Computed values

Within r²SCAN+rVV10, C12H11Cl2N3Zn [P-1] is found to have a mh* at 2° from [01−1] of 2.0 mₑ and an effective mass of holes at 6° to the a-axis of 10 mₑ.
CsRbSnF4 [I4mm] was studied in r²SCAN+rVV10, where its ab-plane hole mass equals 1.4 mₑ.
B2 Cu3 H3 O15 P3 [Cc] was studied in r2SCAN, where its effective mass of holes at 2° to the a-axis equals 18 mₑ and its hole effective mass at 2° from the c* axis equals 41 mₑ.
Cs4US5 [I4] was studied in r²SCAN+rVV10, where its ab-plane hole mass equals 6.7 mₑ and its hole effective mass along the c axis equals 21 mₑ.